compound	space group	functional	result
SrCaTi2O6	R3	r2SCAN meta-GGA	unit cell volume (hexagonal axes) 350.1 Å³; number of atoms in the cell 30
La2MnRhSi4	Amm2	r2SCAN meta-GGA	unit cell volume (16 atoms) 306.2 Å³